Calculated properties

When GdNi (space group Cmcm) is calculated with r²SCAN+D3, the magnetic moment per formula unit is 7.4 μB.

We ran DFT-r2SCAN on Li2Te (space group P63/mmc) and found that its net moment is 0.00 μB per formula unit.